Calculated properties

Q: What does r²SCAN give for LiSr₃Cd (Cmcm)?
A: The bandwidth of hyperbolic dispersion is 0.00 eV and the absorptive part ε2 of the interband dielectric function averaged from 800 to 2500 nm is 20.

Task: estimate the r²SCAN result for YbPdGa₂ (Cmcm).
Answer: bandwidth of hyperbolic dispersion 0.00 eV and absorptive part ε2 of the interband dielectric function averaged from 800 to 2500 nm 42

Q: What does r²SCAN give for Ni₉Ga₂Te (P4/mmm)?
A: The bandwidth of hyperbolic dispersion is 0.00 eV and the absorptive part ε2 of the interband dielectric function averaged from 800 to 2500 nm is 59.

Task: estimate the r²SCAN+U result for CuMg₆CoO₈ (P4/mmm).
Answer: bandwidth of hyperbolic dispersion 0.84 eV and absorptive part ε2 of the interband dielectric function averaged from 800 to 2500 nm 1.1